Simulation summary

According to optB88-vdW, Br substituting for Te (site 2 of 6) in HfZrSeTe3 (space group P3m1) (1 in 18) has a near-Fermi-level density of states (DOS, window half-width ≈ 0.4 eV) of 0.285 states/eV per atom.